First-principles data

crystal, space group, theory, volume-normalised absorption cross-section of a small spherical particle in water over 400–700 nm [μm²/μm³], volume-normalised absorption cross-section of a small spherical particle in water over 700–1350 nm [μm²/μm³]
TiTaVIr, F-43m, DFT (r2SCAN), 9.9, 3.6
hexagonal Au2 In1 La1, P6_3/mmc, DFT (r2SCAN), 24, 6.9
tetragonal B2 Mg2 Rh5 Si1, P4/mbm, DFT (r2SCAN), 16, 6.4
tetragonal Ga6 Ir1 Sr1, P4/mmm, DFT (r2SCAN), 18, 4.8
Ta2S8At, I422, r²SCAN+rVV10, 9.1, 7.4
orthorhombic Ag6 Al1 Zn4, Cmcm, DFT (r2SCAN), 15, 2.7
tetragonal In1 Sn4 Sr2 Zn3, P-4m2, DFT (r2SCAN), 11, 5.1
orthorhombic Mn5 Ru1 Ta6, Immm, DFT (r2SCAN), 6.8, 2.3